NbNiAu (P-6m2); r2SCAN; mean Bader basin volume (Nb): 13.7 Å³; mean Bader basin volume (Ni): 13.0 Å³; mean Bader basin volume (Au): 18.5 Å³
Ga2InPd9 (#123); r2SCAN; mean Bader basin volume (Pd): 15.9 Å³; mean Bader basin volume (In): 14.5 Å³; mean Bader basin volume (Ga): 12.0 Å³
La2GeAs (Cmcm); r²SCAN+rVV10; mean Bader basin volume (La): 24.3 Å³; mean Bader basin volume (Ge): 29.8 Å³; mean Bader basin volume (As): 35.3 Å³
GaLaTe2 (#166); r²SCAN+rVV10; mean Bader basin volume (La): 23.8 Å³; mean Bader basin volume (Ga): 23.9 Å³; mean Bader basin volume (Te): 43.9 Å³
N10Si7Sr (#7); r2SCAN; mean Bader basin volume (Sr): 20.3 Å³; mean Bader basin volume (Si): 3.2 Å³; mean Bader basin volume (N): 17.0 Å³
NbCu (Cmcm); r2SCAN; mean Bader basin volume (Nb): 15.8 Å³; mean Bader basin volume (Cu): 13.8 Å³
Cu4Mo5O17 (#2); r2SCAN; mean Bader basin volume (Cu): 11.6 Å³; mean Bader basin volume (Mo): 9.3 Å³; mean Bader basin volume (O): 12.9 Å³
CsAgCo2Cl6 (C2/c); r²SCAN+U+rVV10; mean Bader basin volume (Cs): 36.7 Å³; mean Bader basin volume (Ag): 20.5 Å³; mean Bader basin volume (Co): 13.0 Å³; mean Bader basin volume (Cl): 31.3 Å³
Ca2Ge4IrRh (#38); r2SCAN; mean Bader basin volume (Ca): 13.5 Å³; mean Bader basin volume (Rh): 20.5 Å³; mean Bader basin volume (Ir): 23.4 Å³; mean Bader basin volume (Ge): 20.3 Å³
Ti6AlAs2 (P-62m); r2SCAN; mean Bader basin volume (Ti): 12.7 Å³; mean Bader basin volume (Al): 21.7 Å³; mean Bader basin volume (As): 24.4 Å³
KCrP4O12 (C2/m); r²SCAN+U; mean Bader basin volume (K): 20.5 Å³; mean Bader basin volume (Cr): 7.6 Å³; mean Bader basin volume (P): 2.9 Å³; mean Bader basin volume (O): 16.4 Å³
Cu3SiS4 (I-42m); r2SCAN; mean Bader basin volume (Cu): 13.1 Å³; mean Bader basin volume (Si): 6.2 Å³; mean Bader basin volume (S): 23.4 Å³
H8SrY2 (#71); r2SCAN; mean Bader basin volume (Sr): 16.7 Å³; mean Bader basin volume (Y): 14.0 Å³; mean Bader basin volume (H): 8.6 Å³
Ga3Ir2Ti3 (#189); r2SCAN; mean Bader basin volume (Ti): 9.7 Å³; mean Bader basin volume (Ir): 21.7 Å³; mean Bader basin volume (Ga): 17.7 Å³
C4H9NOS2 (#2); r²SCAN+rVV10; mean Bader basin volume (C): 8.3 Å³; mean Bader basin volume (H): 5.7 Å³; mean Bader basin volume (O): 16.0 Å³; mean Bader basin volume (N): 9.5 Å³; mean Bader basin volume (S): 25.7 Å³
As2Pd8Pt (#12); r2SCAN; mean Bader basin volume (Pd): 15.3 Å³; mean Bader basin volume (Pt): 18.1 Å³; mean Bader basin volume (As): 14.0 Å³
Li2FeSiO4 (Pmn21); r²SCAN+U; mean Bader basin volume (Li): 2.9 Å³; mean Bader basin volume (Fe): 11.5 Å³; mean Bader basin volume (Si): 2.8 Å³; mean Bader basin volume (O): 15.5 Å³
Ba3Cu2Ho2O10Pt (#12); r²SCAN+U; mean Bader basin volume (Ba): 22.5 Å³; mean Bader basin volume (Ho): 13.0 Å³; mean Bader basin volume (Cu): 10.4 Å³; mean Bader basin volume (Pt): 11.8 Å³; mean Bader basin volume (O): 13.0 Å³
BaNiMo2O8 (R-3); r²SCAN+U; mean Bader basin volume (Ba): 24.5 Å³; mean Bader basin volume (Ni): 8.6 Å³; mean Bader basin volume (Mo): 10.6 Å³; mean Bader basin volume (O): 14.5 Å³
CuIrMnO6 (#2); r²SCAN+U; mean Bader basin volume (Cu): 9.4 Å³; mean Bader basin volume (Mn): 6.5 Å³; mean Bader basin volume (Ir): 10.6 Å³; mean Bader basin volume (O): 11.2 Å³
HgS2Ta (#166); r²SCAN+rVV10; mean Bader basin volume (Hg): 28.9 Å³; mean Bader basin volume (Ta): 12.1 Å³; mean Bader basin volume (S): 22.3 Å³
GeSeTe3Zr (#36); r²SCAN+rVV10; mean Bader basin volume (Zr): 14.5 Å³; mean Bader basin volume (Ge): 18.8 Å³; mean Bader basin volume (Te): 35.2 Å³; mean Bader basin volume (Se): 30.1 Å³
O7P2RbTi (#14); r²SCAN+U; mean Bader basin volume (Rb): 26.0 Å³; mean Bader basin volume (Ti): 8.3 Å³; mean Bader basin volume (P): 2.8 Å³; mean Bader basin volume (O): 16.1 Å³
Ca2YAl (P4mm); r2SCAN; mean Bader basin volume (Ca): 21.0 Å³; mean Bader basin volume (Y): 40.1 Å³; mean Bader basin volume (Al): 46.8 Å³